Calculated properties

When tetragonal RhAsO₄ in I4₁md is calculated with HSE06 + spin-orbit coupling, the thermoelectric power of the undoped crystal at 900 K is -710 uV/K.
When Sr2NbO3N in Cmcm is calculated with HSE06 + spin-orbit coupling, the thermoelectric power of the undoped crystal at 900 K is -246 uV/K.
We ran r2SCAN + spin-orbit coupling on trigonal CaMg₅Bi₄ in P-3m1 (remark: The undoped crystal's own electrons and holes change the coefficient by 10 μV/K or more up to 10¹⁹ per cm³ at 300 K, up to 10²⁰ at 600 K and up to 10²⁰ at 900 K, and the second set's often at heavier doping and lower temperature too. Those values, of which some even have their sign reversed, hang on the gap, and on giving electrons and holes the same relaxation time. r2SCAN usually makes a gap too narrow. HSE06 gives these bands no gap) and found that its Seebeck coefficient along a at zero doping and T = 300 K is -209 uV/K, its Seebeck coefficient along a at zero doping and T = 600 K is -161 uV/K, its Seebeck coefficient along a at zero doping and T = 900 K is -135 uV/K, its c-axis Seebeck coefficient αc (undoped, T = 300 K) is 99 uV/K and its c-axis Seebeck coefficient αc (undoped, T = 600 K) is 81 uV/K.
We ran r2SCAN + spin-orbit coupling on tetragonal Sr₂Ca₂P₂O in I4/mmm and found that its thermoelectric power of the undoped crystal at 900 K is -384 uV/K.
We ran r2SCAN + spin-orbit coupling on L11 silver antimony ditelluride (remark: The undoped crystal's own electrons and holes change the coefficient by 10 μV/K or more up to 10²¹ per cm³ at 300 K, up to 10²¹ at 600 K and up to 10²¹ at 900 K, and the second set's often at heavier doping and lower temperature too. Those values hang on the overlap, and on giving electrons and holes the same relaxation time. r2SCAN can close a real gap. HSE06 gives these bands no gap) and found that its Seebeck coefficient along a at zero doping and T = 300 K is 25 uV/K, its Seebeck coefficient along a at zero doping and T = 600 K is 30 uV/K, its Seebeck coefficient along a at zero doping and T = 900 K is 24 uV/K, its c-axis Seebeck coefficient αc (undoped, T = 300 K) is 13 uV/K, its c-axis Seebeck coefficient αc (undoped, T = 600 K) is 11 uV/K and its c-axis Seebeck coefficient αc (undoped, T = 900 K) is 2 uV/K.
We ran HSE06 + spin-orbit coupling on tetragonal Ba₃Si₄ in P4₂/mnm and found that its Seebeck coefficient along a at zero doping and T = 300 K is -148 uV/K, its Seebeck coefficient along a at zero doping and T = 600 K is -163 uV/K, its Seebeck coefficient along a at zero doping and T = 900 K is -189 uV/K, its c-axis Seebeck coefficient αc (undoped, T = 600 K) is -207 uV/K and its c-axis Seebeck coefficient αc (undoped, T = 900 K) is -150 uV/K.
When rhombohedral tin triphosphide in R-3m is calculated with HSE06 + spin-orbit coupling, the Seebeck coefficient along a at zero doping and T = 300 K is 4 uV/K, the Seebeck coefficient along a at zero doping and T = 600 K is 7 uV/K, the Seebeck coefficient along a at zero doping and T = 900 K is 10 uV/K, the c-axis Seebeck coefficient αc (undoped, T = 300 K) is 1 uV/K, the c-axis Seebeck coefficient αc (undoped, T = 600 K) is 3 uV/K and the c-axis Seebeck coefficient αc (undoped, T = 900 K) is 4 uV/K.
When hexagonal NdCdGa in P-62m is calculated with r2SCAN + spin-orbit coupling (remark: The undoped crystal's own electrons and holes change the coefficient by 10 μV/K or more up to 10²⁰ per cm³ at 300 K, up to 10²¹ at 600 K and up to 10²¹ at 900 K, and the second set's often at heavier doping and lower temperature too. Those values, of which some even have their sign reversed, hang on the overlap, and on giving electrons and holes the same relaxation time. r2SCAN can close a real gap. In the DFT code and without spin-orbit coupling, HSE06 gives these bands no gap), the Seebeck coefficient along a at zero doping and T = 300 K is -10 uV/K, the Seebeck coefficient along a at zero doping and T = 600 K is -21 uV/K, the Seebeck coefficient along a at zero doping and T = 900 K is -28 uV/K, the c-axis Seebeck coefficient αc (undoped, T = 300 K) is -28 uV/K, the c-axis Seebeck coefficient αc (undoped, T = 600 K) is -32 uV/K and the c-axis Seebeck coefficient αc (undoped, T = 900 K) is -22 uV/K.
When triclinic BiZrO₄ in P-1 is calculated with r2SCAN + spin-orbit coupling (remark: The undoped crystal's own electrons and holes change the coefficient by 10 μV/K or more up to 10¹⁸ per cm³ at 900 K, and the second set's often at heavier doping and lower temperature too. Those values hang on the gap, and on giving electrons and holes the same relaxation time. r2SCAN usually makes a gap too narrow. HSE06 gives these bands a gap of 2.26 eV), the undoped thermopower at 900 K with ∇T along the direction of best electrical conduction is -721 uV/K, the intrinsic thermopower along the second most conductive direction at 900 K is -689 uV/K and the intrinsic thermopower along the third most conductive direction at 900 K is -632 uV/K.
When PbFCl-type zirconium oxide sulfide is calculated with r2SCAN + spin-orbit coupling, the thermoelectric power of the undoped crystal at 600 K is -214 uV/K and the thermoelectric power of the undoped crystal at 900 K is -156 uV/K.
When tetragonal Ba₂Ca₂BiSbO in I4mm is calculated with r2SCAN + spin-orbit coupling (remark: The undoped crystal's own electrons and holes change the coefficient by 10 μV/K or more up to 10¹⁹ per cm³ at 600 K and up to 10¹⁹ at 900 K, and the second set's often at heavier doping and lower temperature too. Those values hang on the gap, and on giving electrons and holes the same relaxation time. r2SCAN usually makes a gap too narrow. HSE06 gives these bands a gap of 0.39 eV), the Seebeck coefficient along a at zero doping and T = 300 K is 4 uV/K, the Seebeck coefficient along a at zero doping and T = 600 K is 4 uV/K, the Seebeck coefficient along a at zero doping and T = 900 K is -1 uV/K, the c-axis Seebeck coefficient αc (undoped, T = 300 K) is -334 uV/K, the c-axis Seebeck coefficient αc (undoped, T = 600 K) is -286 uV/K and the c-axis Seebeck coefficient αc (undoped, T = 900 K) is -223 uV/K.
We ran HSE06 + spin-orbit coupling on ZrGeTeSe3 in Cmc21 and found that its Seebeck coefficient along a at zero doping and T = 600 K is -388 uV/K, its Seebeck coefficient along a at zero doping and T = 900 K is -258 uV/K, its Seebeck coefficient Sb of the undoped material at 600 K is 233 uV/K, its Seebeck coefficient Sb of the undoped material at 900 K is 206 uV/K, its c-axis Seebeck coefficient αc (undoped, T = 600 K) is 250 uV/K and its c-axis Seebeck coefficient αc (undoped, T = 900 K) is 200 uV/K.
When orthorhombic Sc₂TeSe₂ in Immm is calculated with HSE06 + spin-orbit coupling, the Seebeck coefficient along a at zero doping and T = 600 K is 594 uV/K, the Seebeck coefficient along a at zero doping and T = 900 K is 315 uV/K, the Seebeck coefficient Sb of the undoped material at 900 K is -174 uV/K, the c-axis Seebeck coefficient αc (undoped, T = 600 K) is 56 uV/K and the c-axis Seebeck coefficient αc (undoped, T = 900 K) is 73 uV/K.
When BaSrMgAsP in Cmc21 is calculated with HSE06 + spin-orbit coupling, the Seebeck coefficient along a at zero doping and T = 900 K is -648 uV/K, the Seebeck coefficient Sb of the undoped material at 900 K is -222 uV/K and the c-axis Seebeck coefficient αc (undoped, T = 900 K) is 110 uV/K.
When monoclinic In₂SiTe₆ in C2/c is calculated with HSE06 + spin-orbit coupling, the thermoelectric power of the undoped crystal at 600 K is -540 uV/K and the thermoelectric power of the undoped crystal at 900 K is -364 uV/K.
We ran r2SCAN + spin-orbit coupling on orthorhombic lead palladium oxide in Imma (remark: The undoped crystal's own electrons and holes change the coefficient by 10 μV/K or more up to 10¹⁹ per cm³ at 300 K, up to 10²⁰ at 600 K and up to 10²⁰ at 900 K, and the second set's often at heavier doping and lower temperature too. Those values hang on the overlap, and on giving electrons and holes the same relaxation time. r2SCAN can close a real gap. HSE06 gives these bands a gap of 0.94 eV) and found that its thermoelectric power of the undoped crystal at 300 K is 34 uV/K, its thermoelectric power of the undoped crystal at 600 K is 20 uV/K and its thermoelectric power of the undoped crystal at 900 K is 10 uV/K.
When stannite Cu₂BeSnS₄ is calculated with r2SCAN + spin-orbit coupling (remark: The undoped crystal's own electrons and holes change the coefficient by 10 μV/K or more up to 10¹⁹ per cm³ at 600 K and up to 10²⁰ at 900 K, and the second set's often at heavier doping and lower temperature too. Those values, of which some even have their sign reversed, hang on the gap, and on giving electrons and holes the same relaxation time. r2SCAN usually makes a gap too narrow. HSE06 gives these bands a gap of 1.16 eV), the Seebeck coefficient along a at zero doping and T = 300 K is -365 uV/K, the Seebeck coefficient along a at zero doping and T = 600 K is -212 uV/K, the Seebeck coefficient along a at zero doping and T = 900 K is -172 uV/K, the c-axis Seebeck coefficient αc (undoped, T = 300 K) is -147 uV/K, the c-axis Seebeck coefficient αc (undoped, T = 600 K) is 7 uV/K and the c-axis Seebeck coefficient αc (undoped, T = 900 K) is 86 uV/K.
When AuAsS in Pca21 is calculated with HSE06 + spin-orbit coupling, the thermoelectric power of the undoped crystal at 600 K is -79 uV/K and the thermoelectric power of the undoped crystal at 900 K is -35 uV/K.
When Cd2Sn2Sb3P in C2 is calculated with HSE06 + spin-orbit coupling, the intrinsic thermopower along the third most conductive direction at 300 K is -414 uV/K, the intrinsic thermopower along the third most conductive direction at 600 K is -206 uV/K and the intrinsic thermopower along the third most conductive direction at 900 K is -146 uV/K.
We ran r2SCAN + spin-orbit coupling on monoclinic Ga₂TeSe₂ in Cc and found that its undoped thermopower at 900 K with ∇T along the direction of best electrical conduction is -237 uV/K, its intrinsic thermopower along the second most conductive direction at 900 K is -337 uV/K and its intrinsic thermopower along the third most conductive direction at 900 K is -827 uV/K.
We ran HSE06 + spin-orbit coupling on monoclinic PtAu₂F₆ in P2₁/c and found that its undoped thermopower at 900 K with ∇T along the direction of best electrical conduction is 333 uV/K, its intrinsic thermopower along the second most conductive direction at 900 K is -850 uV/K and its intrinsic thermopower along the third most conductive direction at 900 K is -460 uV/K.
We ran HSE06 + spin-orbit coupling on Ca3Cu2Zn2P4 in P-3m1 and found that its Seebeck coefficient along a at zero doping and T = 600 K is 333 uV/K, its Seebeck coefficient along a at zero doping and T = 900 K is 218 uV/K, its c-axis Seebeck coefficient αc (undoped, T = 600 K) is -600 uV/K and its c-axis Seebeck coefficient αc (undoped, T = 900 K) is -496 uV/K.
We ran HSE06 + spin-orbit coupling on monoclinic Ca₂Sb₂O₂Se₃ in C2/m and found that its undoped thermopower at 900 K with ∇T along the direction of best electrical conduction is -28 uV/K, its intrinsic thermopower along the second most conductive direction at 600 K is -23 uV/K and its intrinsic thermopower along the second most conductive direction at 900 K is -3 uV/K.
When tetragonal Cu₃AsO₄ in I-42m is calculated with r2SCAN + spin-orbit coupling (remark: The undoped crystal's own electrons and holes change the coefficient by 10 μV/K or more up to 10²¹ per cm³ at 300 K, up to 10²¹ at 600 K and up to 10²¹ at 900 K, and the second set's often at heavier doping and lower temperature too. Those values, of which some even have their sign reversed, hang on the overlap, and on giving electrons and holes the same relaxation time. r2SCAN can close a real gap. HSE06 gives these bands a gap of 0.39 eV), the thermoelectric power of the undoped crystal at 300 K is -17 uV/K, the thermoelectric power of the undoped crystal at 600 K is -49 uV/K and the thermoelectric power of the undoped crystal at 900 K is -66 uV/K.
We ran r2SCAN + spin-orbit coupling on famatinite-type Cu₃AsSe₄ (remark: The undoped crystal's own electrons and holes change the coefficient by 10 μV/K or more up to 10²¹ per cm³ at 300 K, up to 10²¹ at 600 K and up to 10²¹ at 900 K, and the second set's often at heavier doping and lower temperature too. Those values hang on the overlap, and on giving electrons and holes the same relaxation time. r2SCAN can close a real gap. HSE06 gives these bands no gap) and found that its Seebeck coefficient along a at zero doping and T = 300 K is 15 uV/K, its Seebeck coefficient along a at zero doping and T = 600 K is 23 uV/K, its Seebeck coefficient along a at zero doping and T = 900 K is 28 uV/K, its c-axis Seebeck coefficient αc (undoped, T = 300 K) is 40 uV/K, its c-axis Seebeck coefficient αc (undoped, T = 600 K) is 69 uV/K and its c-axis Seebeck coefficient αc (undoped, T = 900 K) is 86 uV/K.
We ran r2SCAN + spin-orbit coupling on monoclinic Na₅GaGe₂ in P2₁/m (remark: The undoped crystal's own electrons and holes change the coefficient by 10 μV/K or more up to 10¹⁹ per cm³ at 600 K and up to 10²⁰ at 900 K, and the second set's often at heavier doping and lower temperature too. Those values, of which some even have their sign reversed, hang on the gap, and on giving electrons and holes the same relaxation time. r2SCAN usually makes a gap too narrow. HSE06 gives these bands a gap of 0.38 eV) and found that its thermoelectric power of the undoped crystal at 300 K is -501 uV/K, its thermoelectric power of the undoped crystal at 600 K is -273 uV/K and its thermoelectric power of the undoped crystal at 900 K is -202 uV/K.
When SbS in P-3m1 is calculated with r2SCAN + spin-orbit coupling (remark: The undoped crystal's own electrons and holes change the coefficient by 10 μV/K or more up to 10²⁰ per cm³ at 300 K, up to 10²⁰ at 600 K and up to 10²⁰ at 900 K, and the second set's often at heavier doping and lower temperature too. Those values, of which some even have their sign reversed, hang on the gap, and on giving electrons and holes the same relaxation time. r2SCAN usually makes a gap too narrow. HSE06 gives these bands a gap of 0.05 eV), the Seebeck coefficient along a at zero doping and T = 300 K is -57 uV/K, the Seebeck coefficient along a at zero doping and T = 600 K is -30 uV/K and the Seebeck coefficient along a at zero doping and T = 900 K is -22 uV/K.
When rhombohedral BiSb₃Te₆ in R3m is calculated with HSE06 + spin-orbit coupling, the thermoelectric power of the undoped crystal at 300 K is 135 uV/K and the thermoelectric power of the undoped crystal at 600 K is 78 uV/K.
We ran HSE06 + spin-orbit coupling on hexagonal argentous fluoride in P6₃/mmc and found that its thermoelectric power of the undoped crystal at 900 K is -581 uV/K.
We ran HSE on tetragonal TmAgTe₂ in P-42₁m and found that its Seebeck coefficient along a at zero doping and T = 900 K is 348 uV/K and its c-axis Seebeck coefficient αc (undoped, T = 900 K) is -210 uV/K.
We ran HSE06 + spin-orbit coupling on orthorhombic tritin tetraoxide in Pbam and found that its c-axis Seebeck coefficient αc (undoped, T = 900 K) is -464 uV/K.
We ran r2SCAN + spin-orbit coupling on Zr3Ni4Sb2As2 in I-42m (remark: The undoped crystal's own electrons and holes change the coefficient by 10 μV/K or more up to 10¹⁸ per cm³ at 600 K and up to 10²⁰ at 900 K, and the second set's often at heavier doping and lower temperature too. Those values, of which some even have their sign reversed, hang on the gap, and on giving electrons and holes the same relaxation time. r2SCAN usually makes a gap too narrow. HSE06 gives these bands a gap of 0.75 eV) and found that its Seebeck coefficient along a at zero doping and T = 300 K is -473 uV/K, its Seebeck coefficient along a at zero doping and T = 600 K is -167 uV/K, its Seebeck coefficient along a at zero doping and T = 900 K is -157 uV/K, its c-axis Seebeck coefficient αc (undoped, T = 300 K) is 36 uV/K, its c-axis Seebeck coefficient αc (undoped, T = 600 K) is -171 uV/K and its c-axis Seebeck coefficient αc (undoped, T = 900 K) is -219 uV/K.